Calculated properties

1. CuIF6 (space group P3m1): PET-MAD-S 1.6 (machine-learned potential) volume of the unit cell 429.4 Å³, number of atoms in the cell 24
2. Au2PSe (space group #166): DFT-r2SCAN unit-cell volume (hexagonal axes) 224.1 Å³, number of atoms in the cell 12, volume per atom 18.68 Å³
3. FeSc2Te4 (space group #10): r2SCAN+rVV10 volume of the unit cell (7 atoms) 188.0 Å³
4. MgAg (space group #63): DFT-r2SCAN volume of the unit cell (Z = 4) 149.2 Å³, volume per atom 18.65 Å³
5. U6Ni (space group #140): DFT-r2SCAN cell volume V (Z = 4) 536.8 Å³, volume per atom 19.17 Å³
6. SrPd3In2 (space group P63/mmc): DFT-r2SCAN volume of the unit cell (Z = 2) 254.5 Å³
7. LaAuCuGa2 (space group #129): SevenNet-l3i5 (machine-learned potential) cell volume V (10 atoms) 199.7 Å³, volume per atom 19.97 Å³
8. Mg3ZnGe8O20 (space group #6): rigid-ion Morse (force field) volume of the conventional unit cell 332.3 Å³, number of formula units Z 1, volume per atom 10.39 Å³
9. SnGe3SeSTe2 (space group #6): PET-OMat-S (machine-learned potential) volume of the conventional unit cell 216.7 Å³, number of formula units Z 1
10. Ag4AlVO6 (space group #22): DFT-PBE unit cell volume (96 atoms) 1195 Å³, volume per atom 12.45 Å³
11. PbSnZnTe3 (space group #107): MS-PBEl volume of the conventional unit cell 362.6 Å³, number of formula units Z 2, volume per atom 30.21 Å³
12. Zn3In3As2PTe3 (space group #8): DFT-HSE06 unit cell volume 678.5 Å³, number of atoms in the cell 24
13. tetragonal BiOBr: HSE06+D3 unit-cell volume (6 atoms) 119.8 Å³
14. In2Ga2AlSb5 (space group #5): DFT-r2SCAN volume of the conventional unit cell 1257 Å³, number of formula units Z 4, volume per atom 31.42 Å³
15. VMo (space group #74): r2SCAN+SOC unit cell volume 114.8 Å³, number of atoms in the cell 8
16. Zr3SiO8 (space group #121): DFT-r2SCAN volume of the unit cell (24 atoms) 257.8 Å³